First-principles data

compound	symmetry	system	experiment	method	result
LaN3Y2	C2/m	-	-	r2SCAN shifted to the HSE06 gap	principal index of refraction at λ = 589 nm with vibration direction 38° from c 2.81; refractive index n along [010] at λ = 589 nm 2.81; index of refraction at 18° to the a-axis for a wavelength of 589 nm 2.84
Fm-3m PtIn2(110) on R-3 TiNb3O6(10-11)	-	-	-	r2SCAN+rVV10	shortest interatomic distance across the interface 2.19 Å; interface dipole potential step ΔV 0.0935 eV
Sc6Rh7Al16	Fm-3m	-	-	DFT-r2SCAN	frequency-pressure slope of the highest phonon mode 4.7 cm-1/GPa; Gruneisen parameter of the highest phonon mode 1.68; lowest mode Grüneisen constant from 50 cm-1 upwards 0.9; B 138 GPa
Cl6Cu2Fe	Ima2	-	-	r2SCAN+U+rVV10	V_zz at the Fe nucleus 3.53 ×10²¹ V/m²; η_Q(Fe) 0.04
In2Pd7Sr3	R-3m	-	-	DFT-r2SCAN	heat of formation -0.7 eV/atom
Gd2HfO5	Cmcm	-	-	r2SCAN and HSE06	highest infrared-active longitudinal optical mode frequency 758 cm-1
zinc silicate-IV	-	-	-	DFT-r2SCAN	shortest Si–O distance 1.63 Å; shortest Zn–O distance 1.93 Å
AgBaSr3	Pm-3m	-	-	DFT-r2SCAN	V_zz at the Ba nucleus 0.00 ×10²¹ V/m²; V_zz at the Ag nucleus 0.00 ×10²¹ V/m²
BaTiO3 (barium titanate)	P2_1/m	-	BaTiO3 (P4mm): electron mass = 6.5 m_e (n-type)	DFT-r2SCAN	b-axis electron effective mass 1.4 m₀; m_e* (20° from [100]) 5.0 m₀; m_e* at 20° from the ab-plane normal 10 m₀
Ba2N3V	Cmce	-	-	r2SCAN shifted to the HSE06 gap	long-wavelength limit of the optical refractive index n_∞ 2.54; electronic dielectric constant 6.43; refractive index n (λ = 589 nm) 2.78; birefringence Δn at long wavelengths 0.084; birefringence Δn at 589 nm 0.051; E_onset (direct absorption, α = 1/μm) 2.62 eV
SbSe3Si	R-3	two-dimensional structure, 2-layer stack	-	r2SCAN+D3(BJ)	cleaving energy 0.3 J m-2
marcasite-type As2Os	-	-	-	DFT-r2SCAN	1D u_rms(Os) at 0 K 0.025 Å; 1D u_rms(As) at 0 K 0.034 Å